- TiSiO4 (F-43m): WC unit cell volume (24 atoms) 498.0 Å³
- SnGe3Te4 (Pm): DFT-PBEsol unit cell volume (8 atoms) 221.2 Å³
- C30H14CuF8O4 (P-1): r2SCAN+rVV10 unit cell volume (Z = 1) 587.7 Å³
- Dy3La2Ge4 (P2_1/c): DFT-r2SCAN unit cell volume 465.1 Å³, number of atoms in the cell 18